{"formula": "(311)-oriented half-Heusler YAuSn surface", "case": "outermost layer half a plane of Au, subsurface Sn, from the bulk band edges", "xc": "hybrid DFT (HSE06)", "VBM depth below vacuum [eV]": 3.9}
{"formula": "SrZrO3", "sg": "C2/c", "case": "(001) surface, 5.5 Å film", "xc": "DFT (PBEsol)", "VBM depth below vacuum [eV]": 6.0}
{"formula": "(001)-oriented monoclinic La1 Na1 Ni1 O6 W1 surface", "sg": "#11", "case": "outermost layer half a plane of Na₂O₂, subsurface WO₂, from the bulk band edges", "xc": "r2SCAN+U", "VBM depth below vacuum [eV]": 5.5}
{"formula": "rhombohedral ZnO (zinc oxide)", "sg": "#160", "case": "(11-20) face, d_slab = 9.7 Å", "xc": "r2SCAN+D3(BJ)-ATM", "VBM depth below vacuum [eV]": 6.2, "experiment": "ZnO (P63mc): surface ionisation energy = 7.92 eV"}